With r2SCAN, we obtain for Y4In5S13 (space group Pbam, orthorhombic) a calculated bandgap of 0.00 eV.